## WV2C2Si (#194)
WC results
unit cell volume (12 atoms): 132.1 Å³

## NaTlBa2Br6 (R3)
r2SCAN-L results
unit cell volume (hexagonal axes, Z = 3): 1183 Å³

## TlInF4 (#15)
DFT-r2SCAN results
unit cell volume: 403.0 Å³
number of formula units Z: 4

## LaAg (Pm-3m)
rSCAN results
unit cell volume: 55.64 Å³
number of formula units Z: 1
volume per atom: 27.82 Å³

## Cs2HgSn3Se8 (P212121)
r2SCAN+rVV10 results
unit cell volume (56 atoms): 1869 Å³

## TiW3B4 (#25)
DFT-r2SCAN results
unit cell volume (Z = 1): 82.24 Å³

## Sn2Pt2S7Se (#156)
PBE+D3(BJ) results
unit cell volume (12 atoms): 244.4 Å³

## Sc3InO6 (#7)
DFT-PBEsol results
unit cell volume: 229.8 Å³
number of atoms in the cell: 20

## TaTiSi (#129)
DFT (LDA) results
unit cell volume (6 atoms): 95.60 Å³

## Ba2Cd(BO3)2 (#166)
DFT-HSE06 results
unit cell volume (hexagonal axes, 33 atoms): 451.1 Å³

## Rb3Li3CdCoMnSe6 (#12)
r2SCAN+rVV10 results
unit cell volume: 1495 Å³
number of formula units Z: 4

## CuZrN2 (#156)
BLYP results
unit cell volume (Z = 1): 50.66 Å³

## ZnAl7 (#123)
optB86b-vdW results
unit cell volume: 130.2 Å³
number of formula units Z: 1

## ZnYSn2 (P4/mmm)
r2SCAN+SOC results
unit cell volume: 92.82 Å³
number of atoms in the cell: 4

## NaCa3SiSb (#26)
DFT-r2SCAN results
unit cell volume (12 atoms): 341.9 Å³
volume per atom: 28.49 Å³

## Cs4CdSc2Cl12 (#166)
DFT-PBEsol results
unit cell volume (hexagonal axes, 57 atoms): 1646 Å³